DFT results

DFT-r2SCAN gives AgPaSe₃ (silver protactinium selenide) (space group #63) (temperature: 300, doping: 20) a two-signed thermoelectric power at room temperature of -72 μV K⁻¹.